Calculated properties

## hexagonal zirconium(III) nitride (ZrN) [P6$_{3}$/mmc, no. 194], (10$\bar{1}$0) surface
DFT (r2SCAN) results
vacuum work function: 3.11 eV
measured: ZrN (Fm-3m): work function = 3.9 eV

## tetragonal UIrSi$_{3}$(101) slab [I4mm, no. 107], terminated by U over Si
DFT (r2SCAN) results
vacuum work function: 2.69 eV

## LaNi3Al9 [R32], (01-12) surface, ending in half a plane of Al over Al
DFT (r2SCAN) results
vacuum work function: 4.41 eV

## antiperovskite Mn3RhN [Pm-3m], (111) surface, ending in half a plane of N over Mn3Rh
DFT (r2SCAN) results
vacuum work function: 4.83 eV